Task: estimate the EAM (force field) result for PtTa (space group Pmma) (remark: doubtful: it relaxed to a cell whose proportions differ from the given one's by over 8%).
Answer: cell volume (Z = 2) 66.78 Å³ and volume per atom 16.69 Å³